Simulation summary

CaAu2AlSi (space group I-4m2, No. 119) | r2SCAN meta-GGA | bulk modulus B_0: 92 GPa
Tm2Te5O13 (space group P-1, No. 2) | r2SCAN+rVV10 | bulk modulus B_0: 52 GPa
ScZr2Cu2 (space group P4/mbm, No. 127) | r2SCAN meta-GGA | bulk modulus B_0: 109 GPa
HfCr3Al2C2 (space group P3m1, No. 156) | SevenNet-l3i5 (machine-learned potential) | bulk modulus B_0: 165 GPa